Calculated properties

We ran MPB, on r2SCAN with the gap of HSE06 on monoclinic GaAcN2 [P2_1/c, no. 14] and found that its minimum pitch between two waveguides at 532 nm is 571 nm.